Compound; Symmetry; Theory; Remark; Result; experimental value
Co6OF11; C2; r2SCAN+U; -; "hull distance 23 meV per atom; ρ 4.66 g cm⁻³"; -
RbKOsCl6; P312; r2SCAN+rVV10; -; "hull distance 114 meV per atom; cohesive energy (E_coh) 3.41 eV atom⁻¹; ρ 3.04 g cm⁻³; DFT+SOC formation energy -1.394 eV atom⁻¹"; -
potassium silver uranium sulfide KAgUS3; No. 63; r2SCAN+rVV10; -; "hull distance 0.0 meV per atom; cohesive energy (E_coh) 4.61 eV atom⁻¹; ρ 5.42 g cm⁻³; DFT+SOC formation energy -1.388 eV atom⁻¹"; -
NaSc2PaS6; R3; r2SCAN meta-GGA; -; "hull distance 52 meV per atom; cohesive energy (E_coh) 5.25 eV atom⁻¹; ρ 3.84 g cm⁻³; DFT+SOC formation energy -1.930 eV atom⁻¹"; -
lanthanum hafnium tantalum oxide LaHfTa3O11; No. 5; r2SCAN meta-GGA; -; "hull distance 0.0 meV per atom; cohesive energy (E_coh) 7.50 eV atom⁻¹; ρ 8.08 g cm⁻³; DFT+SOC formation energy -3.408 eV atom⁻¹"; -
RhTeBr; No. 156; r2SCAN+rVV10; -; "hull distance 5 meV per atom; cohesive energy (E_coh) 3.80 eV atom⁻¹; ρ 6.83 g cm⁻³; DFT+SOC formation energy -0.524 eV atom⁻¹"; -
MnSO4Cl; No. 15; r2SCAN+U; -; "hull distance 14 meV per atom; ρ 3.12 g cm⁻³"; -
silver aluminum selenide AgAlSe2; No. 156; r2SCAN meta-GGA; -; "hull distance 96 meV per atom; cohesive energy (E_coh) 3.52 eV atom⁻¹; ρ 5.68 g cm⁻³"; AgAlSe2 (chalcopyrite, I-42d): density 5.07 g/cm³ (X-ray)
MgP4O11; No. 64; r2SCAN meta-GGA; -; "hull distance 0.0 meV per atom; cohesive energy (E_coh) 5.31 eV atom⁻¹; ρ 2.51 g cm⁻³"; -
KLiMoO4·H2O; No. 61; r2SCAN meta-GGA; -; "hull distance 0.0 meV per atom; cohesive energy (E_coh) 4.63 eV atom⁻¹; ρ 2.85 g cm⁻³"; -
La6Pd2O; P21/c; r2SCAN meta-GGA; -; "hull distance 35 meV per atom; cohesive energy (E_coh) 4.89 eV atom⁻¹; ρ 6.83 g cm⁻³"; -
TbLiP4O12; No. 15; r2SCAN meta-GGA; 4f levels left out; "hull distance 0.0 meV per atom; ρ 3.61 g cm⁻³"; -
radium cobalt fluoride RaCoF6; No. 12; r2SCAN+U; -; "hull distance 0.0 meV per atom; ρ 5.77 g cm⁻³; DFT+SOC formation energy -2.772 eV atom⁻¹"; -
Ag2Y2SeS3; No. 8; r2SCAN meta-GGA; -; "hull distance 27 meV per atom; cohesive energy (E_coh) 4.70 eV atom⁻¹; ρ 5.23 g cm⁻³"; -
sodium lithium manganese selenide NaLiMnSe2; No. 156; r2SCAN meta-GGA; -; "hull distance 0.0 meV per atom; cohesive energy (E_coh) 3.42 eV atom⁻¹; ρ 3.71 g cm⁻³"; -
Ta3S8Br6; P-1; r2SCAN+rVV10; -; "hull distance 8 meV per atom; cohesive energy (E_coh) 4.29 eV atom⁻¹; ρ 4.82 g cm⁻³; DFT+SOC formation energy -0.841 eV atom⁻¹"; -
sodium indium fluoride NaInF4; No. 144; r2SCAN meta-GGA; -; "hull distance 0.0 meV per atom; cohesive energy (E_coh) 4.07 eV atom⁻¹; ρ 4.54 g cm⁻³"; -
rubidium copper plutonium chloride RbCuPuCl5; No. 15; r2SCAN+U; -; "hull distance 53 meV per atom; ρ 3.82 g cm⁻³"; -
rubidium lanthanum protactinium sulfide Rb3La3PaS8; No. 166; r2SCAN+rVV10; -; "hull distance 28 meV per atom; cohesive energy (E_coh) 5.24 eV atom⁻¹; ρ 4.02 g cm⁻³; DFT+SOC formation energy -2.125 eV atom⁻¹"; -
LiMoP2O7; P21; r2SCAN+U; -; "hull distance 0.0 meV per atom; ρ 3.32 g cm⁻³"; -
PuLaH2I4; No. 187; r2SCAN+rVV10; -; "hull distance 5 meV per atom; cohesive energy (E_coh) 3.66 eV atom⁻¹; ρ 6.43 g cm⁻³; DFT+SOC formation energy -1.342 eV atom⁻¹"; -
cerium bismuth copper sulfide Ce2BiCuS5; No. 62; r2SCAN meta-GGA; -; "hull distance 0.0 meV per atom; cohesive energy (E_coh) 4.74 eV atom⁻¹; ρ 5.86 g cm⁻³; DFT+SOC formation energy -1.484 eV atom⁻¹"; -
ZnNaAsSe3; No. 11; r2SCAN+rVV10; -; "hull distance 76 meV per atom; cohesive energy (E_coh) 2.96 eV atom⁻¹; ρ 4.59 g cm⁻³"; -
rubidium uranium oxide Rb3U2O7; No. 63; r2SCAN+U; -; "hull distance 27 meV per atom; ρ 6.54 g cm⁻³"; -
sodium nickel chromium sulfide Na3NiCr3S8; No. 166; r2SCAN meta-GGA; -; "hull distance 40 meV per atom; cohesive energy (E_coh) 3.86 eV atom⁻¹; ρ 3.23 g cm⁻³"; -
GaGe2Sb; No. 122; r2SCAN+rVV10; -; "hull distance 111 meV per atom; cohesive energy (E_coh) 3.48 eV atom⁻¹; ρ 5.44 g cm⁻³; DFT+SOC formation energy 0.009 eV atom⁻¹"; -
AgTl2Br2Cl; No. 36; r2SCAN+rVV10; -; "hull distance 62 meV per atom; cohesive energy (E_coh) 2.84 eV atom⁻¹; ρ 6.37 g cm⁻³; DFT+SOC formation energy -0.758 eV atom⁻¹"; -
TlMgTiCl6; Cc; r2SCAN+U+rVV10; -; "hull distance 22 meV per atom; ρ 3.30 g cm⁻³; DFT+SOC formation energy -1.794 eV atom⁻¹"; -
MoScO4Cl; No. 129; r2SCAN meta-GGA; -; "hull distance 0.0 meV per atom; cohesive energy (E_coh) 5.82 eV atom⁻¹; ρ 3.20 g cm⁻³"; -
SrPdPtO6; P312; r2SCAN meta-GGA; -; "hull distance 82 meV per atom; cohesive energy (E_coh) 4.24 eV atom⁻¹; ρ 6.39 g cm⁻³; DFT+SOC formation energy -1.077 eV atom⁻¹"; -
strontium zinc fluoride SrZnF4; No. 14; r2SCAN meta-GGA; -; "hull distance 52 meV per atom; cohesive energy (E_coh) 4.49 eV atom⁻¹; ρ 4.61 g cm⁻³"; -
potassium manganese protactinium selenide KMnPaSe4; No. 11; r2SCAN+rVV10; -; "hull distance 60 meV per atom; cohesive energy (E_coh) 4.48 eV atom⁻¹; ρ 5.52 g cm⁻³; DFT+SOC formation energy -1.337 eV atom⁻¹"; -